## BiScTe3 (space group P21/m, monoclinic)
r²SCAN+rVV10 results
unit cell volume: 330.9 Å³
number of atoms in the cell: 10

## CdZnSeTe (space group Pmm2, orthorhombic)
PET-MAD-S 1.6 (machine-learned potential) results
volume of the unit cell: 114.4 Å³
number of formula units Z: 1
volume per atom: 28.61 Å³